{"formula": "Ag2Se", "sg": "No. 139", "xc": "GGA-PBEsol", "volume of the conventional unit cell (6 atoms) [Å³]": 124.8}
{"formula": "Ru2SrO4", "sg": "No. 11", "xc": "r²SCAN", "volume of the conventional unit cell [Å³]": 180.0, "number of formula units Z": 2, "volume per atom [Å³]": 12.86}
{"formula": "BiY2I", "sg": "No. 166", "xc": "r²SCAN", "volume of the unit cell (hexagonal axes, 12 atoms) [Å³]": 384.4, "volume per atom [Å³]": 32.03}
{"formula": "Ga3Al3N4As2", "sg": "No. 156", "xc": "GGA-PBEsol", "cell volume V [Å³]": 170.2, "number of atoms in the cell": 12, "volume per atom [Å³]": 14.18}